Calculated properties

We ran r²SCAN+rVV10 on K2AtF in P4/nmm and found that its convex hull distance ΔE$_{hull}$ is 2 meV atom⁻¹, its ρ$_{calc}$ is 4.06 g cm⁻³ and its E$_{form}$ (SOC) is -2.167 eV/atom.

We ran r²SCAN+rVV10 on C$_{6}$H$_{11}$N$_{3}$O$_{6}$ in P-1 and found that its convex hull distance ΔE$_{hull}$ is 327 meV atom⁻¹, its cohesive energy is 4.42 eV/atom and its ρ$_{calc}$ is 1.63 g cm⁻³.

We ran r2SCAN on NaZn$_{2}$(HPO$_{4}$)(PO$_{4}$) in P-1 and found that its convex hull distance ΔE$_{hull}$ is 0.0 meV atom⁻¹, its cohesive energy is 4.69 eV/atom and its ρ$_{calc}$ is 3.20 g cm⁻³.

When NaSb in P2$_{1}$/c is calculated with r²SCAN+rVV10, the convex hull distance ΔE$_{hull}$ is 0.0 meV atom⁻¹, the cohesive energy is 2.40 eV/atom, the ρ$_{calc}$ is 4.12 g cm⁻³ and the E$_{form}$ (SOC) is -0.439 eV/atom. As measured, it has a density of 4.03 g/cm³ (monoclinic, calculated from crystal structure) and a formation enthalpy of -15.8 kcal/mol (monoclinic, 298 K).

When Ac$_{6}$TeO$_{12}$ in R-3 is calculated with r2SCAN, the convex hull distance ΔE$_{hull}$ is 0.0 meV atom⁻¹, the cohesive energy is 6.23 eV/atom, the ρ$_{calc}$ is 8.26 g cm⁻³ and the E$_{form}$ (SOC) is -3.193 eV/atom.

When UTi$_{2}$O$_{6}$ in C2/m is calculated with r²SCAN+U, the convex hull distance ΔE$_{hull}$ is 0.0 meV atom⁻¹ and the ρ$_{calc}$ is 6.30 g cm⁻³. When UTi2O6 (C2/m) is measured, the density is 6.36 g/cm³ (brannerite, single crystal, X-ray density).

We ran r2SCAN on Li$_{2}$EuSiO$_{4}$ in P3$_{1}$21 and found that its convex hull distance ΔE$_{hull}$ is 0.0 meV atom⁻¹, its cohesive energy is 5.53 eV/atom and its ρ$_{calc}$ is 4.77 g cm⁻³.

We ran r²SCAN+rVV10 on CeNBr in P4/nmm and found that its convex hull distance ΔE$_{hull}$ is 0.0 meV atom⁻¹, its cohesive energy is 5.53 eV/atom and its ρ$_{calc}$ is 6.30 g cm⁻³.